Computed values

Ba2Ta2TeO10 (Pbca), at 600 K | DFT (r2SCAN) | frequency ω at which the normalized cumulative κ$_{L}$ of 100 nm grains reaches 50%: 48 cm⁻¹ | frequency ω at which the normalized cumulative κ$_{L}$ of 100 nm grains reaches 90%: 307 cm⁻¹
Co$_{2}$Ta (No. 227), -4.5% [111] uniaxial strain | optB88-vdW | total magnetic moment per atom: 0.08 μB per atom